Computed values

Crystal & Symmetry & Theory & Result \\
\hline
Rb2NaBr3 & C2/c & r2SCAN+rVV10 & unit-cell volume (Z = 4) 847.9 Å³ \\
Ti2GeO6 & C2 & PBEsol & conventional cell volume 307.8 Å³; number of atoms in the cell 18 \\